Computed values

[r²SCAN] cubic Sr₁₂MgZn₆ (#204) (remark: metallic, and in good metals electrons carry most of the heat): bulk over shear modulus = 1.72, longitudinal sound speed = 3.08 km/s, transverse sound speed = 1.76 km/s, mean sound speed = 1.96 km/s, Debye temperature = 172 K, minimum lattice thermal conductivity = 0.32 W/(m K)
[r²SCAN] vaterite LuBO3 (C2/c), (010) surface: surface energy = 0.9 J/m²
[r²SCAN] monoclinic La₈IrAg₂ (#12): computed band gap with spin-orbit coupling = 0.00 eV
[r²SCAN] InGeTaS5 (P-1), (102) surface, ending in GeS2 over S: filled surface states above valence top = 0.15 eV, tensile surface stress averaged over directions = -0.1 N/m
[r²SCAN] orthorhombic TiTa₅Mn₆ (#65): absorption of a small sphere in water (400 to 700 nm) = 6.6 μm²/μm³, absorption of a small sphere in water (700 to 1350 nm) = 2.6 μm²/μm³
[r2SCAN+rVV10] film of CdSnAs₂ (100) on Rb₂PtC₂ (10-10): work of separation = 0.25 J/m², shortest distance across = 3.47 Å, interface dipole = 2.22 eV
[r2SCAN+rVV10] LiAgMgBr4 (Imma): field gradient Vzz (Li) = 0.048 ×10²¹ V/m², field gradient's asymmetry (Li) = 0.15, quadrupole coupling size (Li) = 0.047 MHz, highest NQR line (Li) = 0.023 MHz, field gradient Vzz (Ag) = -2.50 ×10²¹ V/m², field gradient's asymmetry (Ag) = 0.96
[r2SCAN+rVV10] film of Ag (110) on HfS₃ (001): shortest distance across = 2.61 Å, interface dipole = -0.624 eV
[MEAM (force field)] tetragonal Ti₃Pd₅ (#123), at 20 GPa: volume = 14 Å³ per atom
[r²SCAN] YNb2B6 (P6/mmm): resistivity times mean free path along worst axis = 11.8 ×10⁻¹⁶ Ω m²
[HSE06] MgO8Cl2 (P21/c), F substituting for O (site 4 of 4), 1 in 32 (remark: doubtful: it includes the strain energy of another functional's geometry): substitution energy = -0.2 eV
[r2SCAN+U] monoclinic Zn₂VO₄ (#12), at 300 K: lattice thermal conductivity = 4.5 W/(m K), isotopically pure lattice thermal conductivity = 4.5 W/(m K), lattice thermal conductivity in 100 nm grains = 3.8 W/(m K), lattice thermal diffusivity = 1.4 mm²/s, isochoric heat capacity = 3.09 MJ/(m³ K), heat capacity weighted anharmonic linewidth percent of frequency = 5.8
[r²SCAN] O3-sodium titanium disulfide: quadrupole coupling size (Ti) = 5.23 MHz, highest NQR line (Ti) = 1.12 MHz, field gradient Vzz (S) = -0.45 ×10²¹ V/m², field gradient's asymmetry (S) = 0.00, quadrupole coupling size (S) = 0.747 MHz, highest NQR line (S) = 0.374 MHz
[PBEsol] W4GaGeC2 (P-6m2), on the lattice of V4GaGeC2: density of states within about 0.2 eV of the Fermi level = 0.467 states/eV per atom
[r2SCAN + spin-orbit coupling] cubic Ba₂TiSnO₆ (#225), holes: Seebeck coefficient at 900 K (doping 1e+18 per cm³) = 847 μV/K, Seebeck coefficient at 900 K (doping 1e+19 per cm³) = 649 μV/K, Seebeck coefficient at 900 K (doping 1e+20 per cm³) = 451 μV/K, Seebeck coefficient at 900 K (doping 1e+21 per cm³) = 254 μV/K
[r²SCAN] monoclinic Y₂AgGa₂ (#12): energy of formation = -0.6 eV per atom
[r²SCAN] orthorhombic TaRh₂ (#62): states at the Fermi level per eV per atom of its element (Ta 5d) = 0.34, states at the Fermi level per eV per atom of its element (Rh 4d) = 0.36
[r2SCAN+rVV10] monoclinic C₁₀H₁₂BrNO₃ (#4): mean Bader charge (C) = 0.31 e, mean Bader charge (H) = 0.15 e, mean Bader charge (O) = -1.16 e, mean Bader charge (N) = -1.32 e, mean Bader charge (Br) = -0.08 e
[r²SCAN] monoclinic ordered In₀.₅GaAl₀.₅O₃(110) surface (#15), O termination above In, from the bulk band edges: surface ionization energy = 7.1 eV
[r2SCAN+rVV10] Co (0001) bonded to LaGaO₃ (120) (orthorhombic perovskite type) (remark: the interface didn't stay intact; this method failed a lab check: a work of adhesion's change between two substrates): work of separation = 1.46 J/m², work of adhesion (at most twice the metal's surface energy) = 1.46 J/m², contact angle = 115 degrees
[r²SCAN] tetragonal La₂RuCu₃Sn₄ (#115): computed band gap with spin-orbit coupling = 0.00 eV
[HSE06] a-Al₀.₂₅Si₀.₁₂₅O₀.₆₂₅, interstitial silver (remark: this method missed its lab check; a learned potential made the glass; HSE06 spreads holes too much in silica; only 3 of 6 sites gave a value): standard deviation over sites of the vertical level above valence band (charge +2 to +1) = 0.23 eV
[r2SCAN + spin-orbit coupling] orthorhombic Mn₅Co₆Al (#65): magnetic hardness parameter = 0.13, spin magnetisation = 1.70 T
[HSE06 + spin-orbit coupling] Al₀.₅Ga₀.₅As₀.₂₅Sb₀.₇₅/AlGaSb (Al content 50%) heterojunction, (001) orientation, at the in-plane lattice constant of Al₀.₅Ga₀.₅As₀.₂₅Sb₀.₇₅: electron barrier from the first layer into the second = 0.0603 eV, hole barrier from the first layer into the second = -0.184 eV, computed first layer's gap = 1.26 eV, computed second layer's gap = 1.13 eV
[SevenNet-l3i5 (machine-learned potential)] tetragonal Ta₂W₂Mo (#107), +1% uniaxial strain along [100]: lowest optical phonon at the zone centre (negative if imaginary) = 82.75 cm⁻¹
[r²SCAN] rhombohedral BaNi₂Ir (#166): permittivity at 633 nm (ε1) = -4.7, permittivity at 633 nm (ε2) = 19
[r²SCAN] LaZn (Pnma): electrons per atom (filled shells, La 5d) = 2.5, band centre from the Fermi level (filled shells, La 5d) = -1.31 eV, electrons per atom (filled shells, La 4f) = 0.1, band centre from the Fermi level (filled shells, La 4f) = -0.93 eV, electrons per atom (filled shells, Zn 3d) = 9.9, band centre from the Fermi level (filled shells, Zn 3d) = -7.31 eV
[HISS+SOC] hexagonal LaAuSi (#186) (remark: doubtful): volume = 23 Å³ per atom
[r2SCAN with HSE06 band edges] cubic ordered Ga₀.₈₇₅Al₀.₁₂₅As (#216), arsenic-on-gallium antisite, site 4a at 0 0 0 (remark: further charges may be stable): transition level above valence band (+2/+1) = 0.35 eV, transition level below conduction band (+2/+1) = 1.11 eV, transition level above valence band (+1/0) = 0.80 eV, transition level below conduction band (+1/0) = 0.66 eV
[r²SCAN] tetragonal Sr₅Mg₃ (#123): energy above hull = 31 meV/atom, cohesive energy = 1.79 eV/atom, density = 2.54 g/cm³
[r²SCAN] cubic V₂MoFe (#225): log moment slope with log volume = 3.06, hydrostatic bulk modulus = 164 GPa
[r²SCAN] orthorhombic Ti₂TaMo₃ (#65): quadrupole coupling size (Ta) = 254 MHz, highest NQR line (Ta) = 53.7 MHz